AlZr₅Sb₂ (I4/mcm)
functional: r²SCAN+rVV10
unit cell volume (Z = 4): 684.2 Å³
volume per atom: 21.38 Å³

Ga₂La₂I (P6̄m2)
functional: r²SCAN
unit cell volume (Z = 1): 142.1 Å³

Hg3Zn3Se4Te2 (Cm)
functional: HSE
unit cell volume: 676.6 Å³
number of atoms in the cell: 24

CrHfN₂ (P6̄m2)
functional: PET-OMat-S (machine-learned potential)
unit cell volume: 39.46 Å³
number of atoms in the cell: 4

VTi₇ (P6̄m2)
functional: GGA-PBE
unit cell volume (8 atoms): 135.2 Å³
volume per atom: 16.90 Å³

AlLiGeSiN₄ (I4̄)
functional: r²SCAN
unit cell volume: 162.1 Å³
number of atoms in the cell: 16

LiV3O8 (P21/m)
functional: SCAN
unit cell volume: 267.1 Å³
number of formula units Z: 2

Ga₃AlAsBi₃ (Pmm2)
functional: DFT-LDA
unit cell volume: 226.8 Å³
number of formula units Z: 1

Ir3GaC (Pm-3m)
functional: HSEsol+SOC
unit cell volume (5 atoms): 65.20 Å³

BaSr3O4 (Pm-3m)
functional: r²SCAN+SOC
unit cell volume: 146.9 Å³
number of formula units Z: 1

iron(III) arsenate (FeAsO₄) (Pc)
functional: GGA-PBE
unit cell volume: 223.0 Å³
number of atoms in the cell: 12

PtZrGeSi (Pmn2₁)
functional: WC
unit cell volume (8 atoms): 134.7 Å³
volume per atom: 16.84 Å³

BaPrAlO4 (Fmm2)
functional: N12
remark: doubtful: it relaxed to a cell whose proportions differ from the given one's by over 8%
unit cell volume (28 atoms): 375.8 Å³

Cd₅Mg₃Sb₈ (P1)
functional: r²SCAN+rVV10
unit cell volume (16 atoms): 457.8 Å³

RhW₄ (R3̄m)
functional: GGA-PBEsol
unit cell volume (hexagonal axes, Z = 3): 231.0 Å³
volume per atom: 15.40 Å³

beta-mercuric sulfide
functional: WC
unit cell volume (8 atoms): 200.6 Å³
volume per atom: 25.07 Å³

VZrHfSe₆ (R3)
functional: r²SCAN+D3(BJ)
unit cell volume (hexagonal axes, 27 atoms): 632.9 Å³

Ba₄SbBiO (I4mm)
functional: r²SCAN+rVV10
unit cell volume (14 atoms): 513.0 Å³

Al₂GaC (P6₃/mmc)
functional: vdW-DF-C09
unit cell volume (Z = 2): 109.0 Å³
volume per atom: 13.63 Å³

CdHf₂ (I4/mmm)
functional: r²SCAN+rVV10
unit cell volume (6 atoms): 127.6 Å³
volume per atom: 21.26 Å³

Ru₃WTi₄ (I4/mmm)
functional: SevenNet-l3i5 (machine-learned potential)
unit cell volume: 238.9 Å³
number of atoms in the cell: 16
volume per atom: 14.93 Å³

Ga₂TeSe (P3̄m1)
functional: PBE+D3(BJ)
unit cell volume: 217.8 Å³
number of formula units Z: 2
volume per atom: 27.22 Å³

MnNi2Al (Fm-3m)
functional: PET-OMat-S (machine-learned potential)
unit cell volume (Z = 4): 192.7 Å³

HgPBr (Cm)
functional: PBE+D3(BJ)
unit cell volume: 171.3 Å³
number of atoms in the cell: 6
volume per atom: 28.54 Å³

2H-tantalum(IV) sulfide (P6₃/mmc)
functional: rVV10
unit cell volume (6 atoms): 119.0 Å³

Zn₂AgMgTe₄ (Ama2)
functional: HSE
unit cell volume (32 atoms): 984.2 Å³

BeBr2 (Ibam)
functional: PBE+D3
unit cell volume: 317.4 Å³
number of formula units Z: 4

Cd₂PdLi (Fm3̄m)
functional: r²SCAN
unit cell volume (Z = 4): 272.6 Å³

TaMg₂N₃ (Cmc2₁)
functional: PET-MAD-S 1.6+D3(BJ) (machine-learned potential)
unit cell volume: 313.3 Å³
number of atoms in the cell: 24

CaYCu2Sn2 (P-3m1)
functional: AM05
unit cell volume (6 atoms): 130.4 Å³
volume per atom: 21.74 Å³

Ba2GeF8 (C2/m)
functional: GGA-PBEsol
unit cell volume: 378.0 Å³
number of formula units Z: 2
volume per atom: 17.18 Å³

Na2BaS2 (P-3m1)
functional: PET-MAD-S 1.6 (machine-learned potential)
unit cell volume (5 atoms): 134.2 Å³